Simulation summary

* PtSSe/WSTe bilayer: HSE06 with r2SCAN's spin-orbit shift theoretical lower sheet's gap 1.65 eV, theoretical upper sheet's gap 2.11 eV
* antimonene on ZrNBr: HSE06 with r2SCAN's spin-orbit shift theoretical lower sheet's gap 2.579 eV, theoretical upper sheet's gap 1.466 eV